With revTPSS, we obtain for YbKSe2 in #194 (remark: 4f levels left out) a calculated E_g of 2.1 eV. Calculations on melilite-type MgBa2Si2O7 (600 K) with DFT-r2SCAN yield a 100 × F_cubic/F_harmonic at classical thermal displacements of 20, a four-phonon percentage of the total scattering rate of heat-carrying phonons of 11 and a Wigner coherence term as a percentage of total κ_L of 26. With DFT-r2SCAN, we obtain for Zr6O2N in P-31m (on the lattice of Zr6C2N) a DOS near E_F (about ±0.2 eV) of 0.408 states/eV per atom, a polycrystalline shear modulus in the Voigt-Reuss-Hill approximation of 90.97 GPa, a Young's modulus E in the Hill approximation of 223.2 GPa, a c11 of 275.4 GPa, a c12 of 67.51 GPa and a c13 of 70.49 GPa. Calculations on Ba2PdAs2O8 in #12 with DFT-HSE06 yield a calculated E_g (direct) of 3.67 eV and a bandgap calculated with spin–orbit coupling (SOC) of 3.65 eV. With DFT-r2SCAN, we obtain for Sr4Ba3 in #139 a cell length a of 5.008 Å, a cell parameter along the c axis of 33.41 Å, a theoretical density of 3.022 g cm⁻³, an average nearest-neighbour interatomic distance of 4.242 Å and a shortest interatomic distance of 4.210 Å. Calculations on MoHfCN in #31 with PET-MAD-S 1.6 (machine-learned potential) (remark: without LO-TO splitting) yield a highest-frequency Γ mode without LO–TO splitting of 670 cm⁻¹. With DFT-r2SCAN, we obtain for CrSr2O5 in #12 an energy above the convex hull of 61 meV atom⁻¹, a cohesive energy of the solid of 5.26 eV atom⁻¹ and a theoretical density of 3.95 g cm⁻³. Calculations on the (010) face of Pt2SrS4 in #11 (half a plane of PtS2 termination above SrPtS2) with DFT-r2SCAN yield an azimuthally averaged tensile surface stress of 0.5 N/m. Calculations on Nd2Br3 in #12 with r2SCAN+rVV10 shifted to the HSE06 gap yield a real part of the refractive index at 589 nm with the electric field 54° off the a axis of 2.30, a refractive index at 589 nm at 27° to the c axis of 2.53 and an index of refraction along b at a wavelength of 589 nm of 3.76. With DFT-HSE06, we obtain for the (11-20) surface of TaSn2 in P6222 (3.6 Å film) (remark: doubtful: it includes the strain energy of another functional's geometry) a surface energy of 1.1 J/m2. With r2SCAN+U, we obtain for V2PuRbO8 in #12 a Rb 4p PDOS per atom integrated over occupied states of 6.0, a band center ε_4p − E_VBM of occupied Rb states of -8.32 eV, a Pu 6d PDOS per atom integrated over occupied states of 1.5, a band center ε_6d − E_VBM of occupied Pu states of -3.33 eV, a Pu 5f PDOS per atom integrated over occupied states of 4.6 and a band center ε_5f − E_VBM of occupied Pu states of -1.92 eV. With DFT-r2SCAN, we obtain for PdF3 in #167 (shear strain of +5.4% between the [1-100] and [11-20] directions) a DOS near E_F (about ±0.2 eV) of 0.548 states/eV per atom, a strain energy of 1.905 meV atom⁻¹ and a shearing stress of 0.877 GPa. With DFT-r2SCAN, we obtain for PdCaSb in #62 a C44 of 42.9 GPa, a C55 of 33.9 GPa and a C66 of 28.8 GPa. Calculations on RhRuMgSb in #216 with DFT-r2SCAN yield an optical reflectivity R at 450 nm of 40 %, an optical reflectivity R at 550 nm of 52 %, an optical reflectivity R at 633 nm of 51 % and an optical reflectivity R at 650 nm of 51 %. With r2SCAN+rVV10, we obtain for Hg2CaBr6 in #15 an electric field gradient V_zz at Ca of 0.47 ×10²¹ V/m², an EFG asymmetry (Ca) of 0.71, a magnitude of C_Q(Ca) of 0.462 MHz and a maximum calcium nuclear quadrupole resonance (NQR) frequency of 0.094 MHz. Calculations on Pt3La2Sb in #69 with DFT-r2SCAN yield an ε′(633 nm) of 0.52 and an imaginary part of the relative permittivity at 633 nm of 19.